Computed values

| formula | symmetry | theory | result |
|---|---|---|---|
| orthorhombic YNiAl₂ | Cmcm | r2SCAN | unit cell volume 283.7 Å³; number of formula units Z 4 |
| Pb2Zn2S3Te | Pm | HSE06 | unit cell volume 214.0 Å³; number of atoms in the cell 8 |
| monoclinic TlLuMg₃S₅ | P2/m | r²SCAN+rVV10 | cell volume (20 atoms) 406.4 Å³ |
| monoclinic KrF₃ | P2₁/c | HSE06+D3 | volume of the unit cell (Z = 4) 283.2 Å³ |
| tetragonal LaDyTi₂O₅S₂ | I4mm | r²SCANh | unit cell volume 338.6 Å³; number of formula units Z 2 |
| Nb2Se | P4/nmm | vdW-DF3-opt2 | conventional cell volume 112.8 Å³; number of atoms in the cell 6 |
| Heusler TiRu2Al | Fm-3m | MACE-MPA-0 (machine-learned potential) | unit-cell volume 228.0 Å³; number of formula units Z 4 |
| tetragonal BiAl₂S₄ | P4/nnc | r2SCAN | volume of the unit cell 693.8 Å³; number of formula units Z 4 |
| Mo4STe7 | Pm | rev-vdW-DF2 | unit-cell volume 293.9 Å³; number of formula units Z 1; volume per atom 24.49 Å³ |
| monoclinic ordered WReSe₃.₅Te₀.₅ | Pm | optB88-vdW | volume of the unit cell 263.8 Å³; number of atoms in the cell 12 |
| triclinic BeCu₂SnSe₃S | P1 | PBEsol | unit cell volume (Z = 1) 162.1 Å³ |
| Sr2Bi2O7 | Imma | r²SCAN+D4 | unit cell volume 661.7 Å³; number of atoms in the cell 44 |
| hexagonal SrGa₂ | P6/mmm | optB88-vdW | unit cell volume (Z = 1) 79.02 Å³ |
| rhombohedral HfZrTaTe₆ | R3 | optB88-vdW | unit cell volume (hexagonal axes, 27 atoms) 819.7 Å³ |
| Re4S3Se5 | P3m1 | SCAN+rVV10 | unit cell volume 240.0 Å³; number of formula units Z 1 |
| cubic TiFe₄Si₃ | Im-3m | r2SCAN | unit cell volume (16 atoms) 171.0 Å³; volume per atom 10.69 Å³ |
| trigonal Cs₃As₅O₉ | P31m | r2SCAN | unit-cell volume (Z = 1) 385.6 Å³ |
| monoclinic ordered Cs₀.₅Rb₀.₅GeF₃ | Pm | WC | unit cell volume 210.9 Å³; number of atoms in the cell 10 |
| orthorhombic KNa₂P | Immm | LDA | cell volume (8 atoms) 173.0 Å³ |
| orthorhombic CsHO | Cmc2₁ | r2SCAN | volume of the conventional unit cell 222.6 Å³; number of atoms in the cell 12 |
| tetragonal LiAgFeF₆ | P4₂nm | r²SCANh | volume of the conventional unit cell 215.5 Å³; number of formula units Z 2 |
| monoclinic Nb₄Co₃Ni₃Al₂ | Pm | r2SCAN | unit cell volume 157.8 Å³; number of atoms in the cell 12 |
| monoclinic Sr₂Sb₂O₇ | C2/m | PBEsol | volume of the unit cell 395.0 Å³; number of formula units Z 2 |
| Ba3BiN | Pm-3m | PBE | conventional cell volume (Z = 1) 172.3 Å³ |
| rhombohedral CdPbF₆ | R-3 | LDA | unit-cell volume (hexagonal axes, Z = 3) 323.9 Å³ |
| hexagonal In₃PAs₂ | P6₃mc | PET-OMat-S+D3(BJ) (machine-learned potential) | cell volume V 330.7 Å³; number of atoms in the cell 12; volume per atom 27.56 Å³ |
| orthorhombic YO₂ | Immm | WC | cell volume 159.9 Å³; number of atoms in the cell 12 |
| Pb4Sn4SeS5Te2 | Fmm2 | BEEF-vdW | unit cell volume 1923 Å³; number of formula units Z 4 |
| orthorhombic K₂NaScO₃ | Cmme | r²SCAN+rVV10 | unit-cell volume (28 atoms) 491.1 Å³ |
| cubic Sc₃₂AuSb₃₁ | Im-3m | r2SCAN | cell volume 3012 Å³; number of formula units Z 2; volume per atom 23.53 Å³ |
| ilmenite-type MgSnO3 | R-3 | r2SCAN | cell volume V (hexagonal axes, 30 atoms) 338.6 Å³ |
| rhombohedral LiBiSn₃Te₅ | R3m | r²SCAN+rVV10 | unit cell volume (hexagonal axes) 937.5 Å³; number of atoms in the cell 30 |